First-principles data

Formula & Symmetry & Functional & Result \\
\hline
fluorite-type lutetium dihydride & #225 & DFT-PBE & cell volume (12 atoms) 126.0 Å³; volume per atom 10.50 Å³ \\
K2Be3S4 (potassium beryllium sulfide) & #115 & DFT (r2SCAN) & unit cell volume 163.5 Å³; number of formula units Z 1 \\
La-Co-Ga compound La2Co3Ga & #166 & MACE-MPA-0 (machine-learned potential) & cell volume (hexagonal axes, 18 atoms) 308.4 Å³ \\
Mg3Ir5B2 & P4/mbm & DFT (r2SCAN) & cell volume V 263.8 Å³; number of formula units Z 2 \\
ZrW2TiSi4 (zirconium tungsten titanium silicide) & #25 & PET-OMat-S (machine-learned potential) & cell volume V 126.4 Å³; number of atoms in the cell 8 \\
K-Ca-Au compound KCa2Au4 & #139 & DFT-PBEsol & cell volume V (14 atoms) 332.9 Å³; volume per atom 23.78 Å³ \\
TaTiSi2Sb2 & #99 & DFT (r2SCAN) & volume of the unit cell (Z = 1) 108.1 Å³ \\
Na2TiMoO6 & C2 & DFT (r2SCAN) & volume of the conventional unit cell 252.8 Å³; number of atoms in the cell 20 \\
Ta-W-Pt compound Ta3W2Pt5 & #123 & MACE-MPA-0 (machine-learned potential) & conventional cell volume (Z = 1) 160.4 Å³ \\
ZrRh & Cmcm & optPBE-vdW & conventional cell volume 294.5 Å³; number of formula units Z 8 \\
Hf-Rh-Co-Al compound Hf3RhCo2Al3 & #189 & MACE-MPA-0 (machine-learned potential) & unit cell volume 144.2 Å³; number of formula units Z 1; volume per atom 16.03 Å³ \\
PdLaGe2Si & #107 & hybrid DFT (HSE06) & cell volume 194.2 Å³; number of atoms in the cell 10 \\
Zr2HfCN2 & #44 & DFT-PBEsol & unit cell volume (Z = 2) 143.7 Å³ \\
Li2Mn5O10 (lithium manganese oxide) & #2 & r²SCAN+U & volume of the conventional unit cell (17 atoms) 174.9 Å³ \\
Al2RhO5 (aluminum rhodium oxide) & #123 & DFT (r2SCAN) & unit-cell volume (8 atoms) 88.16 Å³ \\
In5ScN6 (indium scandium nitride) & #8 & PET-MAD-S 1.6 (machine-learned potential) & cell volume V (24 atoms) 369.8 Å³ \\
Co3NCl2I & #6 & r²SCAN+rVV10 & conventional cell volume 126.6 Å³; number of formula units Z 1 \\
Mg-In-Ga compound Mg3InGa & #11 & DFT (r2SCAN) & unit cell volume 211.1 Å³; number of atoms in the cell 10; volume per atom 21.11 Å³ \\
Eu2H3I & P-3m1 & r²SCAN+rVV10 & cell volume (Z = 1) 108.2 Å³ \\
InAl3As4 (indium aluminum arsenide) & #215 & optB88-vdW & cell volume V 200.9 Å³; number of atoms in the cell 8; volume per atom 25.12 Å³ \\
Ta2Na2O5F2 & #46 & DFT (r2SCAN) & conventional cell volume 583.9 Å³; number of atoms in the cell 44 \\
WMo3N4 (tungsten molybdenum nitride) & #186 & DFT-PBEsol & unit cell volume 157.6 Å³; number of formula units Z 2 \\
BaSrSnS4 & Ama2 & DFT-PBE & unit-cell volume 827.4 Å³; number of atoms in the cell 28 \\
zinc-blende cadmium telluride & - & SevenNet-l3i5 (machine-learned potential) & unit-cell volume (Z = 4) 290.9 Å³; volume per atom 36.36 Å³ \\